r2SCAN+rVV10 run on C₁₁H₁₄N₂O₅ (space group P1̄, triclinic) finished: unit-cell volume (64 atoms) = 583.7 Å³
LAK run on potassium lanthanum telluride KLaTe₂ (space group R3̄m, rhombohedral) finished: unit-cell volume (hexagonal axes) = 485.4 Å³, number of atoms in the cell = 12
MACE-MPA-0 (machine-learned potential) run on tin zinc oxide Sn₃ZnO₄ (space group Cmmm, orthorhombic) finished: unit-cell volume (16 atoms) = 240.8 Å³
HSE06 run on zinc-blende GaAs (space group F-43m) finished: unit-cell volume = 183.5 Å³, number of atoms in the cell = 8
HSE06 run on intermetallic HfIrCuIn (space group F4̄3m, cubic) finished: unit-cell volume (Z = 4) = 268.3 Å³
PBEsol run on copper chromium scandium oxide Cu₂CrScO₄ (space group C2/m, monoclinic) finished: unit-cell volume (16 atoms) = 185.8 Å³
PBEsol run on yttrium aluminum gallium oxide Y₄AlGa₃O₁₂ (space group P1̄, triclinic) finished: unit-cell volume = 214.7 Å³, number of formula units Z = 1
r2SCAN run on BrO₄P₃ (space group P4/mmm, tetragonal) finished: unit-cell volume (8 atoms) = 99.47 Å³, volume per atom = 12.43 Å³
r2SCAN run on intermetallic Ca₃RhZn₈ (space group R3m, rhombohedral) finished: unit-cell volume (hexagonal axes, 36 atoms) = 629.6 Å³
HSE06 run on K2Cd (space group P6/mmm) finished: unit-cell volume (3 atoms) = 136.6 Å³
r2SCAN+D3(BJ) run on VGaO2 (space group R-3m) (remark: doubtful: the cells may be in different spin or electronic states, so their differences needn't come from the stated change) finished: unit-cell volume (hexagonal axes, 12 atoms) = 127.8 Å³
r2SCAN run on BeSSi₂ (space group R3m, rhombohedral) finished: unit-cell volume (hexagonal axes, 12 atoms) = 212.9 Å³
r2SCAN run on dysprosium copper arsenide Dy₂CuAs₂ (space group P6₃/mmc, hexagonal) finished: unit-cell volume = 207.6 Å³, number of atoms in the cell = 10
PBEsol run on Sc4SiGe3O14 (space group P1) finished: unit-cell volume (22 atoms) = 264.5 Å³
r2SCAN run on molybdenum chromium silicide Mo₄CrSi₃ (space group I4/mcm, tetragonal) finished: unit-cell volume (Z = 4) = 442.9 Å³, volume per atom = 13.84 Å³
r2SCAN run on Pb₄S₃Se₂Sn (space group Imm2, orthorhombic) finished: unit-cell volume = 547.8 Å³, number of atoms in the cell = 20